Computed values

* Rb3Bi (P63/m): r2SCAN ρ_calc 3.13 g cm⁻³, ΔE vs. competing phases 38 meV per atom, density of states at the Fermi energy 0.11 per eV per atom; vs experiment: Rb3Bi (cubic): density = 4.27 g/cm³ (X-ray density)
* Ba2ZnO2I2 (C2/m): r2SCAN atomic volume 28.1 A^3/atom
* α-barium pentafluoroaluminate: HSE06 calculated band gap 10.01 eV
* ordered HfTe1.5S1.5, isolated sheet, +1% biaxial strain in its plane: PBEsol average distance from each atom to its closest neighbor 2.539 Å, thickness excluding van der Waals radii 6.397 Å, minimum first-shell coordination distance d_min of S 2.094 Å, longest S–neighbour distance in the first coordination sphere 2.558 Å